Simulation summary

* Fe$_2$VCSn (P4/mmm): DFT (PBEsol) (remark: not the ground state) unit cell volume (5 atoms) 58.97 Å³
* WCo$_6$ (I4/mmm): PET-OMat-S (machine-learned potential) volume of the unit cell 162.6 Å³, number of atoms in the cell 14, volume per atom 11.61 Å³
* SrLaAl$_3$O$_7$ (Cmm2): DFT (r2SCAN) cell volume 651.8 Å³, number of atoms in the cell 48, volume per atom 13.58 Å³
* AuGaSe$_2$ (R3m): DFT (PBE) unit cell volume (hexagonal axes, 12 atoms) 318.7 Å³
* MgCaZnO3 (P3m1): DFT (PBEsol) unit cell volume 81.33 Å³, number of formula units Z 1, volume per atom 13.56 Å³
* BaGe$_5$ (P6/mmm): DFT (PBEsol) cell volume 132.8 Å³, number of formula units Z 1
* CeInCl$_4$ (C2/c): r²SCAN+U conventional cell volume (24 atoms) 795.8 Å³, volume per atom 33.16 Å³
* Ca2Hf2Ni11Pd (I4/mmm): DFT (r2SCAN) cell volume V 431.3 Å³, number of formula units Z 2, volume per atom 13.48 Å³